Cs2CoTeO6 (space group C2/m) | r2SCAN+U | other spins edge below the valence band top: 0.05 eV | other spins edge above the conduction band bottom: 0.06 eV